Simulation summary

| Crystal | Symmetry | Functional | Result |
|---|---|---|---|
| β-Sr$_2$SiO$_4$ | #14 | Boltzmann equation in r²SCAN | r2SCAN BTE coherent share of κ$_{lat}$ at 300 K 23.87 %; maximum-to-minimum directional phonon thermal conductivity ratio at 300 K from the r²SCAN functional 1.54; lattice thermal conductivity along the least conductive direction at 300 K (r2SCAN) 1.48 W m⁻¹ K⁻¹; mode-averaged phonon linewidth normalized by frequency at 300 K with the r2SCAN meta-GGA 3.2 %; κ$_l$,avg (300 K, phonon BTE, r2SCAN) 1.81 W m⁻¹ K⁻¹ |
| RbMg$_4$P$_3$ | #123 | Boltzmann equation in r²SCAN+rVV10 | r2SCAN BTE coherent share of κ$_{lat}$ at 300 K 3.93 %; ratio of maximum to minimum directional lattice thermal conductivity at 300 K from the Boltzmann transport equation with the r2SCAN functional 4.38; lattice contribution to the thermal conductivity along the least conducting axis at 300 K, calculated by solving the BTE with the r²SCAN functional 0.92 W m⁻¹ K⁻¹; mean relative phonon linewidth at 300 K (BTE, r2SCAN) 1.91 %; direction-averaged lattice thermal conductivity κ$_L$ at 300 K from dispersion-corrected r2SCAN 3.01 W m⁻¹ K⁻¹ |
| ZrSnO$_4$ | #65 | Boltzmann equation in r²SCAN | r2SCAN BTE coherent share of κ$_{lat}$ at 300 K 1.00 %; ratio of maximum to minimum directional lattice thermal conductivity at 300 K from the Boltzmann transport equation with the r2SCAN functional 1.62; lattice contribution to the thermal conductivity along the least conducting axis at 300 K, calculated by solving the BTE with the r²SCAN functional 24.22 W m⁻¹ K⁻¹; mean relative phonon linewidth at 300 K (BTE, r2SCAN) 1.30 %; κ$_l$,avg (300 K, phonon BTE, r2SCAN) 29.75 W m⁻¹ K⁻¹; direction-averaged κ$_L$ (r2SCAN, 300 K, 20 nm grains) 9.44 W m⁻¹ K⁻¹ |
| Sr$_5$NbN$_5$ | #57 | Boltzmann equation in r²SCAN | r2SCAN BTE coherent share of κ$_{lat}$ at 300 K 16.79 %; ratio of maximum to minimum directional lattice thermal conductivity at 300 K from the Boltzmann transport equation with the r2SCAN functional 1.29; lattice contribution to the thermal conductivity along the least conducting axis at 300 K, calculated by solving the BTE with the r²SCAN functional 2.32 W m⁻¹ K⁻¹; mode-averaged phonon linewidth normalized by frequency at 300 K with the r2SCAN meta-GGA 2.7 %; average κ$_L$ (r2SCAN, 300 K) 2.59 W m⁻¹ K⁻¹ |
| LiNiMnO$_4$ | #74 | Boltzmann equation in r²SCAN | r2SCAN BTE coherent share of κ$_{lat}$ at 300 K 1.62 %; mode-averaged phonon linewidth normalized by frequency at 300 K with the r2SCAN meta-GGA 0.8 % |
| Mg3CdTe4 | P-4m2 | Boltzmann equation in r²SCAN+rVV10 | r2SCAN BTE coherent share of κ$_{lat}$ at 300 K 0.91 %; ratio of maximum to minimum directional lattice thermal conductivity at 300 K from the Boltzmann transport equation with the r2SCAN functional 1.37; lattice contribution to the thermal conductivity along the least conducting axis at 300 K, calculated by solving the BTE with the r²SCAN functional 4.83 W m⁻¹ K⁻¹; mean relative phonon linewidth at 300 K (BTE, r2SCAN) 1.15 %; direction-averaged lattice thermal conductivity κ$_L$ at 300 K from dispersion-corrected r2SCAN 6 W m⁻¹ K⁻¹ |
| InAsTe3 | P21/m | Boltzmann equation in r²SCAN+rVV10 | r2SCAN BTE coherent share of κ$_{lat}$ at 300 K 17.62 %; mean fractional phonon linewidth ⟨Γ/ω⟩ at T = 300 K from vdW-corrected r²SCAN 5.0 % |